r2SCAN predicts that VMoCrMn [F-43m] has a number of electrons in occupied 3d states per V atom of 3.8, an occupied V 3d band center relative to the Fermi level of -2.14 eV, a number of electrons in occupied 4d states per Mo atom of 5.3, an occupied Mo 4d band center relative to the Fermi level of -3.04 eV, a number of electrons in occupied 3d states per Cr atom of 5.2 and an occupied Cr 3d band center relative to the Fermi level of -2.21 eV.
r2SCAN+rVV10 predicts that Rb8Au3OBr3 [R-3m, No. 166] has a number of electrons in occupied 4p states per Rb atom of 6.0, a rubidium 4p band centre (filled states only, valence band top at zero) of -11.09 eV, a number of electrons in occupied 5d states per Au atom of 10, a gold 5d band centre (filled states only, valence band top at zero) of -2.56 eV, a number of electrons in occupied 2p states per O atom of 5.4 and an oxygen 2p band centre (filled states only, valence band top at zero) of -0.02 eV.
r2SCAN gives Sc2IrPd3Sn4 [P-4m2, No. 115] a number of electrons in occupied 3d states per Sc atom of 1.7, an occupied Sc 3d band center relative to the Fermi level of -1.64 eV, a number of electrons in occupied 4d states per Pd atom of 9.3, an occupied Pd 4d band center relative to the Fermi level of -3.58 eV, a number of electrons in occupied 5d states per Ir atom of 8.2 and an occupied Ir 5d band center relative to the Fermi level of -2.85 eV.
r2SCAN gives Sc3Te2S2 [C2/m, No. 12] a number of electrons in occupied 3d states per Sc atom of 1.8, an occupied Sc 3d band center relative to the Fermi level of -3.46 eV, a number of electrons in occupied 5s states per Te atom of 1.8, an occupied Te 5s band center relative to the Fermi level of -11.62 eV, a number of electrons in occupied 5p states per Te atom of 4.6 and an occupied Te 5p band center relative to the Fermi level of -3.10 eV.
r2SCAN+rVV10 gives C8H10FNO4 [C2, No. 5] a number of electrons in occupied 2p states per N atom of 3.9, a nitrogen 2p band centre (filled states only, valence band top at zero) of -6.90 eV, a number of electrons in occupied 2p states per F atom of 5.3 and a fluorine 2p band centre (filled states only, valence band top at zero) of -4.31 eV.
r2SCAN predicts that Y5MgAl4 [P4/mmm] has a number of electrons in occupied 4d states per Y atom of 2.3, an occupied Y 4d band center relative to the Fermi level of -1.86 eV, a number of electrons in occupied 3p states per Al atom of 2.2 and an occupied Al 3p band center relative to the Fermi level of -2.16 eV.
r2SCAN gives Ga2(SeO4)3 [R-3] a number of electrons in occupied 4s states per Ga atom of 0.5, a gallium 4s band centre (filled states only, valence band top at zero) of -7.31 eV, a number of electrons in occupied 4p states per Ga atom of 0.8, a gallium 4p band centre (filled states only, valence band top at zero) of -5.20 eV, a number of electrons in occupied 4p states per Se atom of 1.4 and a selenium 4p band centre (filled states only, valence band top at zero) of -5.36 eV.
r2SCAN+U gives BiCuF6 [R-3, No. 148] a number of electrons in occupied 2p states per F atom of 5.6 and a fluorine 2p band centre (filled states only, valence band top at zero) of -2.84 eV.
r2SCAN gives Ba3ZnON2 [P4/mmm, No. 123] a number of electrons in occupied 5p states per Ba atom of 5.9, a barium 5p band centre (filled states only, valence band top at zero) of -12.66 eV, a number of electrons in occupied 3d states per Zn atom of 9.9, a zinc 3d band centre (filled states only, valence band top at zero) of -6.95 eV, a number of electrons in occupied 2p states per O atom of 5.3 and an oxygen 2p band centre (filled states only, valence band top at zero) of -2.71 eV.
r2SCAN gives Zr4Co2In3Ga2 [P2/m] a number of electrons in occupied 4d states per Zr atom of 3.1, an occupied Zr 4d band center relative to the Fermi level of -2.14 eV, a number of electrons in occupied 3d states per Co atom of 7.8, an occupied Co 3d band center relative to the Fermi level of -2.19 eV, a number of electrons in occupied 5s states per In atom of 1.1 and an occupied In 5s band center relative to the Fermi level of -5.90 eV.
r2SCAN predicts that YMgAuZn [F-43m, No. 216] has a number of electrons in occupied 4d states per Y atom of 2.9, an occupied Y 4d band center relative to the Fermi level of -2.10 eV, a number of electrons in occupied 5d states per Au atom of 9.6, an occupied Au 5d band center relative to the Fermi level of -4.86 eV, a number of electrons in occupied 3d states per Zn atom of 10 and an occupied Zn 3d band center relative to the Fermi level of -7.37 eV.
r2SCAN+rVV10 gives La3SbAs [Pnma] a number of electrons in occupied 5d states per La atom of 2.2, an occupied La 5d band center relative to the Fermi level of -2.00 eV, a number of electrons in occupied 4f states per La atom of 0.1, an occupied La 4f band center relative to the Fermi level of -1.87 eV, a number of electrons in occupied 5s states per Sb atom of 1.5 and an occupied Sb 5s band center relative to the Fermi level of -9.34 eV.
r2SCAN+rVV10 predicts that Cm4Po3S4 [C2/m, No. 12] has a per-atom curium 6d orbital population (occupied states) of 1.9, a per-atom curium 5f orbital population (occupied states) of 7.1, a centre of the filled Cm 5f band with respect to the valence band maximum of -2.89 eV, a number of electrons in occupied 6p states per Po atom of 4.3, a polonium 6p band centre (filled states only, valence band top at zero) of -1.71 eV and a number of electrons in occupied 3p states per S atom of 4.6.
r2SCAN+rVV10 predicts that C7H5F2NO2 [P2_12_12_1, No. 19] has a number of electrons in occupied 2p states per N atom of 3.5, a nitrogen 2p band centre (filled states only, valence band top at zero) of -5.63 eV, a number of electrons in occupied 2p states per F atom of 5.3 and a fluorine 2p band centre (filled states only, valence band top at zero) of -5.86 eV.
r2SCAN gives ScRhIn2 [Cmcm, No. 63] a number of electrons in occupied 3d states per Sc atom of 1.7, an occupied Sc 3d band center relative to the Fermi level of -2.07 eV, a number of electrons in occupied 4d states per Rh atom of 8.5, an occupied Rh 4d band center relative to the Fermi level of -2.49 eV, a number of electrons in occupied 5s states per In atom of 1.1 and an occupied In 5s band center relative to the Fermi level of -6.07 eV.
r2SCAN predicts that Ag2ZnIn2 [C2/c, No. 15] has a number of electrons in occupied 5p states per In atom of 2.4 and an occupied In 5p band center relative to the Fermi level of -3.52 eV.
r2SCAN predicts that Cs3MgH5 [I4/mcm] has a number of electrons in occupied 5p states per Cs atom of 6.0, a cesium 5p band centre (filled states only, valence band top at zero) of -8.63 eV, a number of electrons in occupied 1s states per H atom of 1.6 and a hydrogen 1s band centre (filled states only, valence band top at zero) of -1.73 eV.
r2SCAN+U predicts that MnCr2F8 [I-42m, No. 121] has a number of electrons in occupied 3d states per Mn atom of 5.1, a manganese 3d band centre (filled states only, valence band top at zero) of -1.40 eV, a number of electrons in occupied 3d states per Cr atom of 3.8, a chromium 3d band centre (filled states only, valence band top at zero) of -2.34 eV, a number of electrons in occupied 2p states per F atom of 5.6 and a fluorine 2p band centre (filled states only, valence band top at zero) of -3.95 eV.
r2SCAN predicts that In2WO6 [P212121] has a number of electrons in occupied 5s states per In atom of 0.5, an indium 5s band centre (filled states only, valence band top at zero) of -4.81 eV, a number of electrons in occupied 5p states per In atom of 0.6, an indium 5p band centre (filled states only, valence band top at zero) of -3.27 eV, a number of electrons in occupied 5d states per W atom of 3.0 and a tungsten 5d band centre (filled states only, valence band top at zero) of -4.07 eV.
r2SCAN+rVV10 predicts that K2ZnSnSe4 [I-42m, No. 121] has a number of electrons in occupied 3p states per K atom of 6.0, a potassium 3p band centre (filled states only, valence band top at zero) of -13.33 eV, a number of electrons in occupied 3d states per Zn atom of 10, a zinc 3d band centre (filled states only, valence band top at zero) of -5.95 eV, a number of electrons in occupied 5s states per Sn atom of 1.3 and a tin 5s band centre (filled states only, valence band top at zero) of -7.57 eV.
r2SCAN+rVV10 predicts that RbHgSbCl6 [P312] has a number of electrons in occupied 5p states per Sb atom of 1.9, a number of electrons in occupied 3p states per Cl atom of 5.5 and a chlorine 3p band centre (filled states only, valence band top at zero) of -2.19 eV.
r2SCAN predicts that YbTh(PO4)2 [C2, No. 5] has a number of electrons in occupied 5f states per Th atom of 0.6, a thorium 5f band centre (filled states only, valence band top at zero) of -6.85 eV, a number of electrons in occupied 3p states per P atom of 1.0, a phosphorus 3p band centre (filled states only, valence band top at zero) of -10.16 eV, a number of electrons in occupied 2p states per O atom of 4.6 and an oxygen 2p band centre (filled states only, valence band top at zero) of -7.67 eV.
r2SCAN gives Hf5Sn4 [P63/mcm] a number of electrons in occupied 5d states per Hf atom of 3.2, an occupied Hf 5d band center relative to the Fermi level of -1.97 eV, a number of electrons in occupied 5s states per Sn atom of 1.3, an occupied Sn 5s band center relative to the Fermi level of -8.01 eV, a number of electrons in occupied 5p states per Sn atom of 2.9 and an occupied Sn 5p band center relative to the Fermi level of -3.04 eV.
r2SCAN predicts that TiNbCu2Ge4 [P4mm, No. 99] has a number of electrons in occupied 3d states per Ti atom of 3.1, an occupied Ti 3d band center relative to the Fermi level of -1.88 eV, a number of electrons in occupied 4d states per Nb atom of 4.5, an occupied Nb 4d band center relative to the Fermi level of -2.67 eV, a number of electrons in occupied 3d states per Cu atom of 9.7 and an occupied Cu 3d band center relative to the Fermi level of -3.56 eV.